Computed values

crystal, space group, case, functional, remark, result
Ti-Nb-Ru-Co compound TiNbRu4Co2, "Pmm2, #25", -, DFT-r2SCAN, -, density 10.28 g/cm³; mean distance to the nearest neighbour 2.626 Å; lattice constant a 3.758 Å; lattice constant b 3.782 Å; lattice constant c 7.536 Å; mean distance from the Ti site to its 12 nearest neighbours 2.680 Å
Ti6P2N, "C2/m, #12", -, DFT-r2SCAN, -, unscreened plasma energy of free electrons 2.87 eV; least unscreened plasma energy over polarisations 1.86 eV; lowest plasmon 19.53 eV; sunlight absorbed by an opaque piece 45 %; daylight through a 10 nm film 21 %; width of hyperbolic range 0.00 eV
P-3m1 TiSe2(0001) on Fm-3m BaTe(100), -, -, r2SCAN+rVV10, this method failed a lab check: work of separation, work of separation 0.410 J/m²
CaNi2RhB, P4/mmm, -, DFT-r2SCAN, -, plasma frequency 2.41 eV; rms Fermi velocity 5.67 ×10⁵ m/s; resistivity times mean free path 51.6 ×10⁻¹⁶ Ω m²; lowest plasma frequency 2.12 eV; highest plasma frequency 2.90 eV; resistivity times mean free path along best axis 35.8 ×10⁻¹⁶ Ω m²
tin platinum selenide Sn2PtSe6, "P-31m, #162", "sheet, 2-layer-thick film", r2SCAN+rVV10+SOC, -, surface electron affinity 4.72 eV
CoVO4, Cmcm, at 300 K, r2SCAN+U, -, frequency below which heat is carried in 100 nm grains (50%) 135 cm-1; frequency below which heat is carried in 100 nm grains (90%) 311 cm-1
hafnium gold carbide Hf2AuC, "R-3m, #166", -, DFT-r2SCAN, -, permittivity at 633 nm (ε1) -5.2; permittivity at 633 nm (ε2) 14
MnP-type FeAs, "Pnma, #62", -, r2SCAN + SOC, -, "orbital moments (spins along b, Fe) 0.047 μB"
magnesium scandium niobium oxide Mg2ScNbO6, "R3, #146", -, DFT-r2SCAN, signs depend on the cell's orientation, ions' part of the Pockels coefficient (r33) 11.0 pm/V; ions' part of the Pockels coefficient (r51) 2.66 pm/V; ions' part of the Pockels coefficient (r22) -1.54 pm/V; ions' part of the Pockels coefficient (r13) 1.64 pm/V; ions' part of the Pockels coefficient (r11) 0.87 pm/V; ions' part of the Pockels coefficient (r41) 0.24 pm/V
Sr-Fe-Sn compound SrFe2Sn2, "Pmmn, #59", -, DFT-r2SCAN, -, states at the Fermi level 0.57 per eV per atom
ordered Hf1.5Ti0.5Rh, "P4/mmm, #123", -, DFT-r2SCAN, -, mean Bader charge (Hf) 1.01 e; mean Bader charge (Ti) 0.39 e; mean Bader charge (Rh) -1.71 e
Sc-Ag-Al compound Sc3Ag2Al4, "C2/m, #12", -, DFT-r2SCAN, -, interband ε2 (3 eV) 12; interband ε2 (5 eV) 10
Zn2Cd5S6Se, "R3m, #160", "neutral Zn vacancy (next to 1 S and 3 Se), supercell size: 42 atoms", DFT-PBEsol, "doubtful: the moment doesn't fit the electron count, so bands are partly filled on this k-mesh", net spin moment of the cell 0.958 μB; largest spin moment on one atom 0.122 μB
Sr3YCoO6, R-3c, -, r2SCAN+U, -, mean on site force constant (Sr) 127 N/m; mean on site force constant (Y) 305 N/m; mean on site force constant (Co) 398 N/m; mean on site force constant (O) 159 N/m
indium aluminum nitride In2AlN3, "Cmc2_1, #36", -, DFT-r2SCAN, -, shear modulus 77 GPa; Young's modulus 200 GPa
yttrium scandium oxide YSc2O4, "Cmcm, #63", (131) slab, DFT-r2SCAN, -, surface energy 1.29 J/m²
Ni8GeSi2, "Immm, #71", -, "PBEsol+DMFT at 600 K with a fixed double counting, paramagnetic", -, "paramagnet's gap by DMFT 0.0 eV; mass enhancement by DMFT 1.35; electronic heat capacity coefficient γ by DMFT, per formula unit 14.6 mJ/(mol K²); largest instantaneous local moment along one axis by DMFT 0.99 μB; paramagnet's largest lasting local moment along one axis by DMFT 0.07 μB"
indium gallium zinc oxide InGaZnO4, "R3m, #160", uniaxial strain ε = +2% along [0001], DFT-r2SCAN, -, mean transverse strain -0.599 %
YAu2InGa, P4/nmm, -, DFT-r2SCAN, -, "electrons per atom (filled shells, In 5p) 2.4; band centre from the Fermi level (filled shells, In 5p) -3.39 eV; electrons per atom (filled shells, Ga 4s) 1.3; band centre from the Fermi level (filled shells, Ga 4s) -7.04 eV; electrons per atom (filled shells, Ga 4p) 2.6; band centre from the Fermi level (filled shells, Ga 4p) -3.30 eV"
Hf-Rh-Ir compound Hf2RhIr, "Pmmn, #59", -, DFT-r2SCAN, -, interband ε2 (0.5 eV) 76; interband ε2 (0.75 eV) 40; interband ε2 (1 eV) 34; interband ε2 (1.25 eV) 29; interband ε2 (1.5 eV) 20; interband ε2 (2 eV) 14
Pb3Ti2O7, I4/mmm, -, DFT-r2SCAN, -, "electrons per atom (filled shells, O 2p) 4.9; band centre from the valence band top (filled shells, O 2p) -2.67 eV"
Ba2PmSbO6, Fm-3m, -, DFT-r2SCAN, -, highest NQR line (O) 1.09 MHz
Pt-Ag compound Pt13Ag3, "P-6m2, #187", -, DFT-r2SCAN, -, shear modulus 61 GPa; Young's modulus 168 GPa
In6P3AsSb2, "Pm, #6", "neutral In vacancy (site 4 of 6), supercell size: 24 atoms", DFT-PBEsol, doubtful, net spin moment of the cell 0.020 μB; largest spin moment on one atom 0.003 μB